With DFT-r2SCAN, we obtain for ordered BeSn0.5Ge0.5P2 in No. 82 an isochoric specific heat at 298 K of 0.480 J/(g K). Calculations on In5As3Se3 in No. 25 with r2SCAN+rVV10 yield an isochoric specific heat at 298 K of 0.253 J/(g K). With r2SCAN+rVV10, we obtain for Cs3In2Br9 in No. 194 an isochoric specific heat at 298 K of 0.254 J/(g K). With DFT-r2SCAN, we obtain for CuScOTe in P4/nmm an isochoric specific heat at 298 K of 0.353 J/(g K). With DFT-r2SCAN, we obtain for ordered BeSiAs0.5P1.5 in No. 5 an isochoric specific heat at 298 K of 0.629 J/(g K). Calculations on BaGa2O3S in No. 44 with DFT-r2SCAN yield an isochoric specific heat at 298 K of 0.399 J/(g K). Calculations on Ba3PtAl10O20 in No. 12 with DFT-r2SCAN yield an isochoric specific heat at 298 K of 0.486 J/(g K). With r2SCAN+rVV10, we obtain for Ge(BF4)2 in No. 5 an isochoric specific heat at 298 K of 0.780 J/(g K). Calculations on Ca4OCl6 in No. 186 with DFT-r2SCAN yield an isochoric specific heat at 298 K of 0.652 J/(g K). Calculations on Mn3O2F4 in No. 136 with r2SCAN+U yield an isochoric specific heat at 298 K of 0.670 J/(g K). Calculations on Ba6PdSe5 in C2/m with r2SCAN+rVV10 yield an isochoric specific heat at 298 K of 0.222 J/(g K). With DFT-r2SCAN, we obtain for GdBiO3 in No. 148 an isochoric specific heat at 298 K of 0.258 J/(g K). With DFT-r2SCAN, we obtain for GaAlO3 in No. 33 an isochoric specific heat at 298 K of 0.593 J/(g K). With DFT-r2SCAN, we obtain for SrBiO2Br in No. 63 an isochoric specific heat at 298 K of 0.269 J/(g K). Calculations on Rb2CrO4 in Pnma with DFT-r2SCAN yield an isochoric specific heat at 298 K of 0.478 J/(g K). With DFT-r2SCAN, we obtain for Na2Se2O7 in P-1 an isochoric specific heat at 298 K of 0.653 J/(g K). Calculations on HfP2O6F2 in No. 164 with r2SCAN+rVV10 yield an isochoric specific heat at 298 K of 0.484 J/(g K). Calculations on KNaNdNbO5 in P4/nmm with DFT-r2SCAN yield an isochoric specific heat at 298 K of 0.478 J/(g K). With r2SCAN+rVV10, we obtain for Mg2Al2Se3S2 in No. 164 an isochoric specific heat at 298 K of 0.496 J/(g K). With r2SCAN+rVV10, we obtain for BaSnTe2 in P21/c an isochoric specific heat at 298 K of 0.192 J/(g K). With r2SCAN+rVV10, we obtain for Cs2PdCl4 in No. 123 an isochoric specific heat at 298 K of 0.323 J/(g K). Calculations on KEr(SO4)2 in No. 14 with DFT-r2SCAN yield an isochoric specific heat at 298 K of 0.497 J/(g K). With DFT-r2SCAN, we obtain for Sn3GeO5 in No. 4 an isochoric specific heat at 298 K of 0.360 J/(g K). With r2SCAN+U, we obtain for Na2Co(SeO4)2·2H2O in No. 2 an isochoric specific heat at 298 K of 0.717 J/(g K). Calculations on Rb2SnO2 in No. 19 with DFT-r2SCAN yield an isochoric specific heat at 298 K of 0.348 J/(g K). Calculations on Mg3Se2S in Cc with r2SCAN+rVV10 yield an isochoric specific heat at 298 K of 0.514 J/(g K). With DFT-r2SCAN, we obtain for Na3Mg2P5O16 in No. 13 an isochoric specific heat at 298 K of 0.806 J/(g K). Calculations on melilite-type Sr2ZnGe2OS6 with DFT-r2SCAN yield an isochoric specific heat at 298 K of 0.446 J/(g K). With r2SCAN+rVV10, we obtain for Ga2AlAsTe3 in No. 8 an isochoric specific heat at 298 K of 0.263 J/(g K). With r2SCAN+rVV10, we obtain for PtSnSe4 in No. 12 an isochoric specific heat at 298 K of 0.226 J/(g K). Calculations on AgRuF6 in No. 148 with DFT-r2SCAN yield an isochoric specific heat at 298 K of 0.514 J/(g K). Calculations on AlF3 in No. 204 with DFT-r2SCAN yield an isochoric specific heat at 298 K of 0.879 J/(g K).